First-principles data

When tetragonal SrAlSi in I4₁md is calculated with PET-MAD-S 1.6 (machine-learned potential), the unit cell volume (12 atoms) is 290.1 Å³.